## Ga₂Rb₂SeS₃ (Cm, no. 8)
r²SCAN+rVV10 results
volume of the unit cell: 457.8 Å³
number of formula units Z: 2
volume per atom: 28.61 Å³

## Al4TeSe2S (P3m1)
PET-OMat-S+D3(BJ) (machine-learned potential) results
volume of the conventional unit cell (16 atoms): 400.2 Å³
volume per atom: 25.01 Å³

## Rh₂Zr₄N (Fd3̄m, no. 227)
r2SCAN results
cell volume: 1904 Å³
number of formula units Z: 16
volume per atom: 17.00 Å³

## Cu₂ZnSiS₄ (copper zinc silicon sulfide) (P4̄2₁m, no. 113)
r2SCAN results
volume of the unit cell: 287.4 Å³
number of formula units Z: 2
volume per atom: 17.96 Å³

## InGaPBi (Cm, no. 8)
PBEsol results
volume of the conventional unit cell: 673.6 Å³
number of atoms in the cell: 24
volume per atom: 28.06 Å³

## ordered W₀.₅Mo₀.₅O₂ (Cm, no. 8)
PBE+D3(BJ) results
conventional cell volume: 137.6 Å³
number of atoms in the cell: 12
volume per atom: 11.47 Å³

## Ga₂AsSb (P4̄m2, no. 115)
PET-OMat-S (machine-learned potential) results
unit cell volume: 214.7 Å³
number of formula units Z: 2
volume per atom: 26.84 Å³

## Zn₆ScY₅ (Immm, no. 71)
PBEsol results
volume of the unit cell (24 atoms): 507.8 Å³

## LuRbF₄ (P4/mmm, no. 123)
HSE06 results
volume of the unit cell: 95.58 Å³
number of formula units Z: 1
volume per atom: 15.93 Å³

## Na₃KP₆ (Fmm2, no. 42)
r²SCAN+rVV10 results
unit cell volume: 925.2 Å³
number of formula units Z: 4
volume per atom: 23.13 Å³

## hcp hafnium (P6₃/mmc, no. 194)
PBE results
volume of the conventional unit cell: 45.20 Å³
number of atoms in the cell: 2

## IBr (iodine monobromide) (Cmcm, no. 63)
HSE06+D3(BJ) results
unit-cell volume (8 atoms): 285.3 Å³

## LiH (lithium hydride) (P6₃/mmc, no. 194)
vdW-DF results
volume of the conventional unit cell: 38.95 Å³
number of atoms in the cell: 4

## ZnBe2CrN4 (Pmn21)
r²SCAN+rVV10 results
unit cell volume: 145.8 Å³
number of formula units Z: 2
volume per atom: 9.110 Å³

## B2 RuHf (Pm3̄m, no. 221)
WC results
conventional cell volume: 33.29 Å³
number of atoms in the cell: 2
volume per atom: 16.64 Å³

## CdZn₂S₃ (Cmc2₁, no. 36)
SevenNet-l3i5 (machine-learned potential) results
volume of the conventional unit cell (24 atoms): 529.6 Å³

## ZrLuY (P3m1, no. 156)
SevenNet-l3i5 (machine-learned potential) results
volume of the conventional unit cell: 83.74 Å³
number of atoms in the cell: 3

## SnGe₂SeTe₂ (Immm, no. 71)
PET-OMat-S (machine-learned potential) results
unit-cell volume: 328.3 Å³
number of atoms in the cell: 12

## InZnCoZr (F4̄3m, no. 216)
r2SCAN results
volume of the conventional unit cell (16 atoms): 258.1 Å³
volume per atom: 16.13 Å³

## Hf₃CsH₄Te₂ (P4/mmm, no. 123)
r²SCAN+rVV10 results
cell volume V (10 atoms): 171.2 Å³

## RbNbB2O6 (Pmn21)
r²SCAN+rVV10 results
unit cell volume: 275.4 Å³
number of atoms in the cell: 20

## LiAlO₂ (lithium aluminum oxide) (P4₁2₁2, no. 92)
PET-OMAD-S (machine-learned potential) results
cell volume V: 167.6 Å³
number of formula units Z: 4

## Zn₂AgHf₂ (P4/mbm, no. 127)
PET-OMat-S (machine-learned potential) results
cell volume V: 182.0 Å³
number of atoms in the cell: 10

## CuAsSe (Pnma)
r²SCAN+rVV10 results
cell volume V: 253.4 Å³
number of atoms in the cell: 12
volume per atom: 21.12 Å³